| Crystal | Symmetry | Case | Functional | MLIP transition-state energy for H₂ dissociation on MLIP-relaxed structures [eV] | E_ads(H₂, molecular) (MLIP energies and geometries) [eV] | Dissociative adsorption energy of H₂ with fragments on neighboring sites, relaxed and evaluated with a machine-learned potential [eV] |
|---|---|---|---|---|---|---|
| LaNiGeSi | Cmcm | (131) surface | PET-MAD | -0.38 | -0.50 | -0.66 |